First-principles data

orthorhombic CdNi2Sc6 [Immm] by r2SCAN → middle principal plasma frequency normalised by the highest 1, planar-surface αs 43 %, T_vis (daylight, 10 nm thick film) 31 %, localised surface plasmon Q factor (−ε1/ε2) for 250 nm light 0.153, reflectance R at λ = 250 nm 36 %, reflectance contrast between polarisations at 250 nm 7 points
tetragonal Pt9Co2Fe [P4/mmm] by r2SCAN → cell volume per atom 14.6 Å3/atom
monoclinic SmKP2S6 [P21] by r2SCAN → shortest P–S distance 1.97 Å, shortest Sm–S distance 2.91 Å, shortest K–S distance 3.20 Å
monoclinic SrP3 [C2/m], self-localized electron by r2SCAN (remark: no self-trapped carrier was found) → polaron stabilization energy 0.00 eV